First-principles data

Hf4FeCo in I422, tetragonal; DFT-r2SCAN; average Bader volume per Hf atom: 17.3 Å³; average Bader volume per Fe atom: 19.3 Å³; average Bader volume per Co atom: 19.3 Å³
SrDy2O4 in Pnma; DFT-r2SCAN; average Bader volume per Sr atom: 16.3 Å³; average Bader volume per Dy atom: 13.5 Å³; average Bader volume per O atom: 14.7 Å³
Cu3Mg(OH)6Cl2 in P-3m1; r2SCAN+U+rVV10; average Bader volume per Cu atom: 9.5 Å³; average Bader volume per Mg atom: 4.9 Å³; average Bader volume per O atom: 14.1 Å³; average Bader volume per H atom: 2.3 Å³; average Bader volume per Cl atom: 27.4 Å³
Pt3V2S8 in Pbam, orthorhombic; DFT-r2SCAN; average Bader volume per Pt atom: 18.0 Å³; average Bader volume per V atom: 8.6 Å³; average Bader volume per S atom: 22.4 Å³
PdIrTeO6 in P-31c, trigonal; DFT-r2SCAN; average Bader volume per Pd atom: 14.4 Å³; average Bader volume per Ir atom: 12.2 Å³; average Bader volume per Te atom: 9.2 Å³; average Bader volume per O atom: 11.6 Å³
PuAgSn in P6_3/mmc, hexagonal; DFT-r2SCAN; average Bader volume per Pu atom: 22.6 Å³; average Bader volume per Ag atom: 21.8 Å³; average Bader volume per Sn atom: 26.5 Å³
Y2FeGa3 in P6_3/mmc, hexagonal; DFT-r2SCAN; average Bader volume per Y atom: 16.4 Å³; average Bader volume per Fe atom: 17.2 Å³; average Bader volume per Ga atom: 20.8 Å³
SrAu5Si2Bi in P4/mmm, tetragonal; DFT-r2SCAN; average Bader volume per Sr atom: 21.4 Å³; average Bader volume per Au atom: 28.7 Å³; average Bader volume per Si atom: 12.7 Å³; average Bader volume per Bi atom: 24.3 Å³
SrIn3 in Cmcm; DFT-r2SCAN; average Bader volume per Sr atom: 21.3 Å³; average Bader volume per In atom: 31.3 Å³
Na2PdCr2O8 in P-1, triclinic; DFT-r2SCAN; average Bader volume per Na atom: 8.5 Å³; average Bader volume per Pd atom: 18.9 Å³; average Bader volume per Cr atom: 7.1 Å³; average Bader volume per O atom: 15.9 Å³
C10H7ClN4O7 in P-1, triclinic; r2SCAN+rVV10; average Bader volume per C atom: 8.2 Å³; average Bader volume per H atom: 4.9 Å³; average Bader volume per O atom: 16.5 Å³; average Bader volume per N atom: 11.1 Å³; average Bader volume per Cl atom: 25.9 Å³
ScNi2Cu in I4/mmm; DFT-r2SCAN; average Bader volume per Sc atom: 9.6 Å³; average Bader volume per Ni atom: 14.2 Å³; average Bader volume per Cu atom: 13.4 Å³
ThRe4Si2 in Pnnm; DFT-r2SCAN; average Bader volume per Th atom: 20.4 Å³; average Bader volume per Re atom: 17.1 Å³; average Bader volume per Si atom: 14.2 Å³
RbTlTeCl6 in P-31c; r2SCAN+rVV10; average Bader volume per Rb atom: 29.5 Å³; average Bader volume per Tl atom: 33.1 Å³; average Bader volume per Te atom: 17.1 Å³; average Bader volume per Cl atom: 34.0 Å³
Li4CaIn8 in I4/mmm, tetragonal; DFT-r2SCAN; average Bader volume per Li atom: 3.8 Å³; average Bader volume per Ca atom: 16.6 Å³; average Bader volume per In atom: 32.0 Å³
HfZrTiNi4As4 in Pm, monoclinic; DFT-r2SCAN; average Bader volume per Hf atom: 13.3 Å³; average Bader volume per Zr atom: 13.4 Å³; average Bader volume per Ti atom: 10.2 Å³; average Bader volume per Ni atom: 12.8 Å³; average Bader volume per As atom: 20.3 Å³
Na3Li3CdCl8 in R-3m, rhombohedral; DFT-r2SCAN; average Bader volume per Na atom: 9.0 Å³; average Bader volume per Li atom: 3.8 Å³; average Bader volume per Cd atom: 15.5 Å³; average Bader volume per Cl atom: 32.3 Å³
Ba2YCr2F11 in P3_2, trigonal; r2SCAN+U; average Bader volume per Ba atom: 23.3 Å³; average Bader volume per Y atom: 12.1 Å³; average Bader volume per Cr atom: 11.1 Å³; average Bader volume per F atom: 14.0 Å³
MgPd3Ag2 in Cmmm, orthorhombic; DFT-r2SCAN; average Bader volume per Mg atom: 5.4 Å³; average Bader volume per Pd atom: 19.2 Å³; average Bader volume per Ag atom: 16.2 Å³
ScPd8Bi2 in Immm; DFT-r2SCAN; average Bader volume per Sc atom: 9.8 Å³; average Bader volume per Pd atom: 17.8 Å³; average Bader volume per Bi atom: 21.0 Å³
KHoSiS4 in P2_1, monoclinic; DFT-r2SCAN; average Bader volume per K atom: 22.2 Å³; average Bader volume per Ho atom: 15.4 Å³; average Bader volume per Si atom: 5.3 Å³; average Bader volume per S atom: 32.3 Å³
ordered Ba0.25Sr0.75Al2 in P3m1, trigonal; DFT-r2SCAN; average Bader volume per Ba atom: 26.4 Å³; average Bader volume per Sr atom: 19.8 Å³; average Bader volume per Al atom: 25.7 Å³
In2O3 in P6_3/mmc, hexagonal; DFT-r2SCAN; average Bader volume per In atom: 12.8 Å³; average Bader volume per O atom: 13.9 Å³
La3Rh2Ag2Ge4 in Immm, orthorhombic; DFT-r2SCAN; average Bader volume per La atom: 22.5 Å³; average Bader volume per Rh atom: 19.2 Å³; average Bader volume per Ag atom: 23.7 Å³; average Bader volume per Ge atom: 20.9 Å³
MgPd14Au in Amm2, orthorhombic; DFT-r2SCAN; average Bader volume per Mg atom: 5.3 Å³; average Bader volume per Pd atom: 15.6 Å³; average Bader volume per Au atom: 18.5 Å³
Hg3RuO2F6 in P-3m1, trigonal; r2SCAN+rVV10; average Bader volume per Hg atom: 21.4 Å³; average Bader volume per Ru atom: 10.7 Å³; average Bader volume per O atom: 15.1 Å³; average Bader volume per F atom: 14.9 Å³
ordered BaRhGe0.5Si0.5 in P4mm, tetragonal; r2SCAN+rVV10; average Bader volume per Ba atom: 39.4 Å³; average Bader volume per Rh atom: 19.7 Å³; average Bader volume per Ge atom: 25.9 Å³; average Bader volume per Si atom: 23.2 Å³
Sc5Pd6Zn in Immm, orthorhombic; DFT-r2SCAN; average Bader volume per Sc atom: 10.6 Å³; average Bader volume per Pd atom: 23.1 Å³; average Bader volume per Zn atom: 14.7 Å³
ScRhPtIn in I-4m2; DFT-r2SCAN; average Bader volume per Sc atom: 9.8 Å³; average Bader volume per Rh atom: 19.4 Å³; average Bader volume per Pt atom: 22.3 Å³; average Bader volume per In atom: 15.7 Å³
YNiZn in Pmma, orthorhombic; DFT-r2SCAN; average Bader volume per Y atom: 15.8 Å³; average Bader volume per Ni atom: 18.8 Å³; average Bader volume per Zn atom: 19.0 Å³
Co3Ni3Ir in P6_3/m, hexagonal; DFT-r2SCAN; average Bader volume per Co atom: 10.1 Å³; average Bader volume per Ni atom: 10.8 Å³; average Bader volume per Ir atom: 16.4 Å³
Mg14CuSn in P-6m2; DFT-r2SCAN; average Bader volume per Mg atom: 12.3 Å³; average Bader volume per Cu atom: 44.2 Å³; average Bader volume per Sn atom: 52.8 Å³